DFT results

We ran DFT-r2SCAN on Ce2CN3Cl in No. 65 (at T = 600 K) and found that its cubic forces at classical thermal displacements percent of harmonic is 23.
We ran DFT-r2SCAN on KInC2O6 in No. 148 (at T = 300 K) and found that its cubic forces at classical thermal displacements percent of harmonic is 14.
When Zn2Al3CrO8 (zinc aluminum chromium oxide) in No. 166 (at T = 600 K) is calculated with r2SCAN+U, the cubic forces at classical thermal displacements percent of harmonic is 18, the four phonon percent of heat carrying phonons scattering is 6 and the tunnelling percent of conductivity is 6.
When CaSc2Se4 (calcium scandium selenide) in No. 10 (at T = 600 K) is calculated with r2SCAN+rVV10, the cubic forces at classical thermal displacements percent of harmonic is 25, the four phonon percent of heat carrying phonons scattering is 10 and the tunnelling percent of conductivity is 9.
We ran r2SCAN+rVV10 on Ba3Se2S in No. 164 (at T = 300 K) and found that its cubic forces at classical thermal displacements percent of harmonic is 20, its four phonon percent of heat carrying phonons scattering is 10 and its tunnelling percent of conductivity is 2.
We ran DFT-r2SCAN on huntite-type GAB (at T = 600 K) and found that its cubic forces at classical thermal displacements percent of harmonic is 16, its four phonon percent of heat carrying phonons scattering is 12 and its tunnelling percent of conductivity is 20.
When Hf2TiPt4Sb4 (hafnium titanium platinum antimonide) in No. 121 (at T = 600 K) is calculated with DFT-r2SCAN, the cubic forces at classical thermal displacements percent of harmonic is 21, the four phonon percent of heat carrying phonons scattering is 6 and the tunnelling percent of conductivity is 2.
We ran DFT-r2SCAN on Ca3MnN3 (calcium manganese nitride) in No. 63 (at T = 300 K) and found that its cubic forces at classical thermal displacements percent of harmonic is 16, its four phonon percent of heat carrying phonons scattering is 8 and its tunnelling percent of conductivity is 4.